Computed values

rhombohedral SmOF, free holes by r2SCAN+SOC → Seebeck coefficient at 600 K (doping 1e+18 per cm³) 772 μV/K, Seebeck coefficient at 600 K (doping 1e+19 per cm³) 574 μV/K, Seebeck coefficient at 600 K (doping 1e+20 per cm³) 376 μV/K, Seebeck coefficient at 600 K (doping 1e+21 per cm³) 178 μV/K
tetragonal Sr₃YIn₄ (P4/mmm) by r2SCAN → resistivity times mean free path along worst axis 23.5 ×10⁻¹⁶ Ω m²